Simulation summary

| Crystal | Space group | Method | g(E<sub>F</sub>) [per eV per atom] |
|---|---|---|---|
| barium copper silicide (Ba<sub>3</sub>Cu<sub>3</sub>Si<sub>2</sub>) | R-3m, no. 166 | r2SCAN | 0.42 |
| HfCrB4 | Cmmm | r2SCAN | 0.24 |
| barium rhodium tin antimonide (Ba<sub>2</sub>Rh<sub>4</sub>Sn<sub>3</sub>Sb) | P-4m2, no. 115 | r2SCAN | 0.62 |
| LaPtZn | Pnma | r2SCAN | 0.67 |